Simulation summary

r²SCAN predicts that Ba2B2O5 [P21/c] has an effective electron mass at 7° to the c direction of 0.50 m_e, an electron effective mass at 7° from the normal to the bc plane of 0.55 m_e and an electron mass parallel to the b-axis of 0.57 m_e.

r2SCAN+rVV10 predicts that SrMgSn2Cl8 [P2/m] has an electron mass parallel to the b-axis of 0.39 m_e, an effective electron mass at 9° to the c direction of 1.0 m_e and an electron effective mass at 9° from the normal to the bc plane of 6.8 m_e.

r2SCAN+rVV10 gives CsCuPuSe3 [Cmcm] an electron effective mass along the a axis of 4.2 m_e and a m_e* along c of 15 m_e.

r2SCAN+rVV10 gives TmAgTe2 [P-3m1] an in-plane (ab) electron effective mass of 0.38 m_e and a m_e* along c of 1.9 m_e.

r²SCAN predicts that CaAuScS3 [Cmcm] has an electron effective mass along the a axis of 0.70 m_e, an electron mass parallel to the b-axis of 0.71 m_e and a m_e* along c of 0.76 m_e.

r2SCAN+rVV10 predicts that C15H12BrN3O [P21] has an electron mass parallel to the b-axis of 3.0 m_e.

r²SCAN gives Cm(OH)2Br [P21/m] an effective electron mass at 5° to the a direction of 41 m_e.

r²SCAN predicts that Gd2W2O9 [Pbcn] has a m_e* along c of 1.4 m_e, an electron mass parallel to the b-axis of 3.8 m_e and an electron effective mass along the a axis of 44 m_e.

r²SCAN gives beta-Pb3V2O8 an effective electron mass at 12° to the c direction of 1.8 m_e, an electron mass parallel to the b-axis of 2.9 m_e and an electron effective mass at 12° from the normal to the bc plane of 4.8 m_e.

r2SCAN+rVV10 predicts that C12H8Cl2N2O2Os [Pc] has an electron mass parallel to the b-axis of 2.2 m_e and an effective electron mass at 3° to the a direction of 20 m_e.

r2SCAN+rVV10 gives BiPdCl6 [C2/m] a m_e* (⊥ bc) of 0.73 m_e, a m_e* along c of 0.92 m_e and an electron mass parallel to the b-axis of 1.3 m_e.

r²SCAN gives MgAu2F8 [P21/c] an effective electron mass at 29° to the [101] direction of 0.98 m_e and an effective electron mass at 8° to the [10−1] direction of 2.4 m_e.

r²SCAN gives RbCrP2O5S2 [C2] an effective electron mass at 8° to the c direction of 4.2 m_e, an electron mass parallel to the b-axis of 13 m_e and an electron effective mass at 8° from the normal to the bc plane of 37 m_e.

r²SCAN predicts that Cu10Zn4FeGe5S20 [C2] has an electron effective mass along the a axis of 5.3 m_e and an electron mass parallel to the b-axis of 17 m_e.

r2SCAN+rVV10 predicts that YIn3Br6 [P21/c] has an effective electron mass at 11° to the c direction of 0.57 m_e, an electron effective mass at 11° from the normal to the bc plane of 2.3 m_e and an electron mass parallel to the b-axis of 5.8 m_e.

r2SCAN+U gives TaMo2O8 [Cm] an electron mass parallel to the b-axis of 0.75 m_e, an electron effective mass m_e* at 40° from the (001) normal of 2.1 m_e and an effective electron mass at 40° to the a direction of 4.9 m_e.

r²SCAN predicts that tetragonal double perovskite Sr2GaSbO6 has an in-plane (ab) electron effective mass of 0.32 m_e and a m_e* along c of 0.28 m_e.

r2SCAN+U gives Sr2Ti13O22 [C2] an electron mass parallel to the b-axis of 4.5 m_e, an effective electron mass at 2° to the a direction of 8.4 m_e and an electron effective mass m_e* at 2° from the (001) normal of 26 m_e.

r²SCAN predicts that Cs2AgAuH6 [I4/mmm] has an in-plane (ab) electron effective mass of 0.62 m_e and a m_e* along c of 0.43 m_e.

r2SCAN+U predicts that U3O7F [Amm2] has a m_e* along c of 2.6 m_e and an electron mass parallel to the b-axis of 23 m_e.

r2SCAN+rVV10 predicts that LiAl(IO3)4 [P-1] has an effective electron mass at 13° to the [111] direction of 0.90 m_e, an effective electron mass at 11° to the [11−1] direction of 1.3 m_e and an electron effective mass at 20° from the normal to the bc plane of 2.2 m_e.

r2SCAN+rVV10 gives Cu2CrS4 [P-42m] an in-plane (ab) electron effective mass of 3.0 m_e and a m_e* along c of 2.0 m_e.

r²SCAN gives DyErY2N4 [P2/m] an electron mass parallel to the b-axis of 0.20 m_e, a conduction-band effective mass along the [10−1] axis of 0.21 m_e and a conduction-band effective mass along the [101] axis of 0.22 m_e.

r2SCAN+rVV10 gives C12H14N4NiO6 [P-1] an effective electron mass at 27° to the a direction of 0.97 m_e, an effective electron mass at 17° to the [101] direction of 2.3 m_e and an effective electron mass at 19° to the b* axis of 4.4 m_e.